First-principles data

* C9H11ClCuN6 (space group Pmn21): r2SCAN+rVV10 C44 6.5 GPa, C55 3.0 GPa, C66 4.0 GPa
* MnPdAu (space group Cm): r²SCAN enthalpy of formation -0.4 eV/atom